Simulation summary

Crystal & Symmetry & experiment & Functional & Remark & Result \\
\hline
rhombohedral Bi$_2$TeS$_2$ & R3m & - & r²SCAN+rVV10 & - & energy above the hull (EAH) 21 meV per atom; E$_{coh}$ 3.13 eV/atom; calculated density 7.03 g/cm³; formation energy per atom including spin-orbit coupling -0.270 eV/atom \\
C18H18N2O6 & P-1 & - & r²SCAN+rVV10 & - & energy above the hull (EAH) 214 meV per atom; E$_{coh}$ 5.01 eV/atom; calculated density 1.50 g/cm³ \\
La2SnI8 & C2/m & - & r²SCAN+rVV10 & - & energy above the hull (EAH) 25 meV per atom; E$_{coh}$ 3.55 eV/atom; calculated density 5.22 g/cm³; formation energy per atom including spin-orbit coupling -1.389 eV/atom \\
Na3Br2Cl & Immm & - & r²SCAN+rVV10 & - & energy above the hull (EAH) 6 meV per atom; E$_{coh}$ 3.19 eV/atom; calculated density 3.01 g/cm³ \\
triclinic C$_{24}$H$_{20}$N$_2$O$_{12}$ & P-1 & - & r²SCAN+rVV10 & - & energy above the hull (EAH) 168 meV per atom; E$_{coh}$ 5.23 eV/atom; calculated density 1.65 g/cm³ \\
orthorhombic Ag$_2$TmDySe$_4$ & Cmm2 & - & r²SCAN & 4f levels left out & energy above the hull (EAH) 0.0 meV per atom; calculated density 7.45 g/cm³ \\
C34H28S2 & P-1 & - & r²SCAN+rVV10 & - & energy above the hull (EAH) 151 meV per atom; E$_{coh}$ 5.20 eV/atom; calculated density 1.36 g/cm³ \\
rhombohedral InAg$_3$F$_6$ & R-3c & - & r²SCAN & - & energy above the hull (EAH) 33 meV per atom; E$_{coh}$ 3.43 eV/atom; calculated density 5.83 g/cm³ \\
monoclinic V$_4$FeCuO$_{12}$ & C2 & - & r²SCAN+U & - & energy above the hull (EAH) 19 meV per atom; calculated density 3.58 g/cm³ \\
RbDy$_2$CuS$_4$ & Cmcm & - & r²SCAN & 4f levels left out & energy above the hull (EAH) 0.0 meV per atom; calculated density 5.37 g/cm³ \\
trigonal VMg$_2$Ac$_3$O$_9$ & P-3m1 & - & r²SCAN & - & energy above the hull (EAH) 11 meV per atom; E$_{coh}$ 6.25 eV/atom; calculated density 8.25 g/cm³; formation energy per atom including spin-orbit coupling -3.293 eV/atom \\
orthorhombic C$_6$H$_4$IN$_3$ & Cmce & - & r²SCAN+rVV10 & - & energy above the hull (EAH) 406 meV per atom; E$_{coh}$ 4.92 eV/atom; calculated density 2.28 g/cm³; formation energy per atom including spin-orbit coupling 0.187 eV/atom \\
TlAg$_2$CeBr$_6$ & R3 & - & r²SCAN+U & - & energy above the hull (EAH) 43 meV per atom; calculated density 5.29 g/cm³ \\
orthorhombic NbSr$_3$As$_3$O & Pnma & - & r²SCAN+rVV10 & - & energy above the hull (EAH) 0.0 meV per atom; E$_{coh}$ 4.76 eV/atom; calculated density 4.48 g/cm³ \\
monoclinic AgLuCaS$_3$ & C2/m & - & r²SCAN & - & energy above the hull (EAH) 43 meV per atom; E$_{coh}$ 4.81 eV/atom; calculated density 5.40 g/cm³ \\
monoclinic C$_6$H$_8$BrNO & P2$_1$/c & - & r²SCAN+rVV10 & - & energy above the hull (EAH) 165 meV per atom; E$_{coh}$ 4.63 eV/atom; calculated density 1.77 g/cm³ \\
tetragonal Fr$_2$IF & P4/nmm & - & r²SCAN+rVV10 & - & energy above the hull (EAH) 20 meV per atom; calculated density 5.70 g/cm³; formation energy per atom including spin-orbit coupling -2.264 eV/atom \\
orthorhombic Sn$_2$Sr$_5$As$_6$ & Pbam & - & r²SCAN+rVV10 & - & energy above the hull (EAH) 0.0 meV per atom; E$_{coh}$ 3.79 eV/atom; calculated density 5.00 g/cm³; formation energy per atom including spin-orbit coupling -1.099 eV/atom \\
orthorhombic LaF$_3$ & Pmmn & LaF3 (P-3c1): cohesive energy 6.13 eV per atom (heats of formation), density 5.94 g/cm³ (given as specific gravity) & r²SCAN & - & energy above the hull (EAH) 95 meV per atom; E$_{coh}$ 6.06 eV/atom; calculated density 6.42 g/cm³ \\
titanite-type CaGe$_2$O$_5$ & C2/c & CaGe2O5 (phase not stated): density 4.86 g/cm³ & r²SCAN & - & energy above the hull (EAH) 0.0 meV per atom; E$_{coh}$ 5.29 eV/atom; calculated density 4.83 g/cm³ \\
monoclinic DyLiO$_2$ & P2$_1$/c & - & r²SCAN & 4f levels left out & energy above the hull (EAH) 13 meV per atom; calculated density 6.46 g/cm³ \\
rhombohedral AgY$_3$Ca$_3$Te$_8$ & R-3m & - & r²SCAN+rVV10 & - & energy above the hull (EAH) 98 meV per atom; E$_{coh}$ 4.38 eV/atom; calculated density 5.24 g/cm³; formation energy per atom including spin-orbit coupling -1.515 eV/atom \\
monoclinic CuBa$_2$AsO & P2$_1$/m & - & r²SCAN+rVV10 & - & energy above the hull (EAH) 62 meV per atom; E$_{coh}$ 4.52 eV/atom; calculated density 5.89 g/cm³ \\
hexagonal RbAs$_4$O$_6$At & P6/mmm & - & r²SCAN+rVV10 & - & energy above the hull (EAH) 0.0 meV per atom; calculated density 5.07 g/cm³; formation energy per atom including spin-orbit coupling -1.370 eV/atom \\